DFT results

C10H22MgO2 (C2/c) by r²SCAN+rVV10 → formation energy from the elements -0.21 eV per atom
orthorhombic dicalcium stannate (Ca₂SnO₄) (Pbam) by DD-RSH-CAM with spin-orbit coupling → calculated VBM–CBM gap 5.85 eV; vs lab value: band gap = 5.05 eV
CoRh2Se4 (C2/m) by PBEsol+DMFT → long-time d-shell moment in the paramagnet (maximum over sites) 0.529 μ_B, largest equal-time local magnetic moment of any d shell 1.467 μ_B, ratio of the quasiparticle effective mass to the band mass 1.459
Zr2FeSi2 (C2/m) by DFT-r2SCAN (remark: metallic, and in good metals electrons carry most of the heat) → bulk/shear modulus ratio 1.53, longitudinal elastic wave velocity (vl) 6.76 km/s, sound velocity vT (shear mode) 3.99 km/s, mean sound velocity vm 4.42 km/s, ΘD 519 K, minimum lattice contribution to the thermal conductivity 1.3 W/mK
CrNi9Ga2 (P4/mmm) by DFT-r2SCAN → bulk modulus B 203 GPa
tetragonal MgBeSi₂As₄ (I4̄), -3% biaxial strain in the (001) plane, other dimensions held by DFT-HSE06 → nearest-neighbor distance averaged over all atoms 2.292 Å, shortest Mg–neighbor distance in the first coordination shell 2.488 Å, longest Mg–neighbour distance in the first coordination sphere 2.488 Å
K3GdP2S8 (P21) by r²SCAN+rVV10 → shortest P–S distance 2.01 Å, shortest Gd–S distance 2.80 Å, shortest K–S distance 3.17 Å
monoclinic Ti(PO₄)F (C2/c), hole carriers by r²SCAN with spin–orbit coupling → maximum S²σ/τ at 300 K 16 ×10¹⁰ W/(m K² s), maximum S²σ/τ at 600 K 23 ×10¹⁰ W/(m K² s), maximum S²σ/τ at 900 K 27 ×10¹⁰ W/(m K² s)
tetragonal WSi2 (I4/mmm) by DFT-r2SCAN → bulk modulus B 235 GPa; vs lab value: bulk modulus = 222 GPa
hexagonal FeCoPt (P6₃/mmc) by DFT-r2SCAN → Drude plasma energy ħΩ_p 5.00 eV, Fermi-surface rms average of vF 7.20 ×10⁵ m/s, resistivity–mean free path product (ρλ) 15.7 ×10⁻¹⁶ Ω m², smallest intraband plasma frequency 4.50 eV, maximum plasma frequency 5.88 eV, ρλ product along the best axis 12.5 ×10⁻¹⁶ Ω m²
monoclinic MgMnF₄ (C2/c) by DFT-HSE06 → calculated direct band gap 5.65 eV
monoclinic C₁₆H₁₄N₂OS₂ (C2) by r²SCAN+rVV10 → electron effective mass mn* (density of states) 7.4 mₑ, CB effective density of states at 300 K 5.1e+20 cm⁻³, spacing of the two lowest CBs 0.00 eV, effective hole mass 31 mₑ, hole density-of-states effective mass 11 mₑ, effective density of states for holes at T = 300 K 8.6e+20 cm⁻³
alpha-trisilicon tetranitride, As_Si, site 6c at 0.08 0.51 0 by DFT-HSE06 (remark: further charges may be stable) → (+/−) charge transition level above the VBM 3.44 eV, (+/−) charge transition level below the CBM 2.69 eV, (−/3−) charge transition level above the VBM 5.16 eV, (−/3−) charge transition level below the CBM 0.98 eV
cubic MnRh₅Se₈ (F4̄3m) by DFT-r2SCAN → magnetic moment 0.14 μB/atom
rhombohedral BaCu₂Sn (R3̄m) by DFT-PBEsol → minimum optical phonon frequency ω_min at the Γ point (imaginary modes negative) 50.72 cm-1, ab-plane electron-phonon resistivity at 300 K 23.59 micro-ohm cm, phonon-limited electrical resistivity ρc at 300 K 98.49 micro-ohm cm, λe-ph 0.589, mean free path of electrons at 300 K 6.638 nm
trigonal Ga₅AlP₂Sb₄ (P3m1) by DFT-r2SCAN → formation energy from the elements -0.26 eV per atom
C (Fd-3m) by DFT-r2SCAN → average on-site force constant of C 740 N/m
hexagonal BaCaOS (P6₃mc) by DFT-r2SCAN (remark: without LO-TO splitting) → maximum zone-center phonon frequency (no LO-TO splitting) 547 cm-1
chalcopyrite copper gallium ditelluride (I4̄2d) by revTPSS → C33 74.4 GPa, C44 33.9 GPa, C66 34.5 GPa
trigonal K₃InW₂O₉ (P3̄m1) by DFT-r2SCAN → hole effective mass in the ab plane 2.2 mₑ, effective hole mass along the crystallographic c axis 2.5 mₑ
rhombohedral Mg₃Cr₃O₈ (R3̄m) by r²SCAN+U → Cr-site Vzz -2.18 ×10²¹ V/m², Cr quadrupolar asymmetry parameter ηQ 0.93, magnitude of e²qQ/h at the Cr site 7.89 MHz, frequency of the uppermost Cr NQR line 4.48 MHz
rhombohedral Mg₂Cd₄ZnTe₇ (R3m) by DFT-PBEsol → C13 27.52 GPa, C33 67.50 GPa, C44 11.96 GPa, Poisson's ratio (Hill) 0.345, vL (polycrystal) 3.362 km/s, polycrystalline shear wave velocity 1.636 km/s
InAs (110) (F4̄3m) covered by LiCl (100) (Fm3̄m) by r²SCAN+rVV10 → work of separation W_sep 0.201 J m-2, minimum interfacial distance 3.00 Å, interface dipole potential 0.0110 eV
orthorhombic Y₆O₅F₈ (P2₁2₁2) by DFT-r2SCAN → calculated VBM–CBM gap 5.78 eV
VMo₀.₅P₀.₅O₅ (P4/n), random substitutional alloy by DFT-HSE06 → calculated VBM–CBM gap 1.79 eV
rhombohedral La₂Mg₁₆Zn (R3m) by DFT-r2SCAN → shortest Mg–Zn distance 2.93 Å, nearest-neighbour Mg–Mg distance 2.95 Å, shortest La–Zn distance 3.35 Å, shortest La–Mg distance 3.61 Å
cubic GdTl₃ (Pm3̄m) by DFT-r2SCAN → formation energy from the elements -0.30 eV per atom; vs lab value: formation enthalpy = -35.22 kcal/mol (AuCu3 type, 298 K, DTA)
monoclinic RhAu₃Sb₂ (P2/m) by r²SCAN+rVV10 → magnetic moment 0.00 μB/atom
YMgAu (P-62m) by DFT-r2SCAN → bulk modulus B 76 GPa
CaScMgPt2 (I-4m2) by DFT-r2SCAN → Drude plasma energy ħΩ_p 4.05 eV, Fermi-surface rms average of vF 5.84 ×10⁵ m/s, resistivity–mean free path product (ρλ) 18.6 ×10⁻¹⁶ Ω m², smallest intraband plasma frequency 3.53 eV, maximum plasma frequency 4.93 eV, ρλ product along the best axis 12.8 ×10⁻¹⁶ Ω m²
BaHfOS2 (P4/mmm) by DFT-r2SCAN → mean net atomic charge of Ba from Bader analysis 1.53 e, mean net atomic charge of Hf from Bader analysis 2.46 e, mean net atomic charge of O from Bader analysis -1.34 e, mean net atomic charge of S from Bader analysis -1.32 e
monoclinic NaAsS₂ (Pm) by DFT-PBEsol → minimum optical phonon frequency ω_min at the Γ point (imaginary modes negative) 89.92 cm-1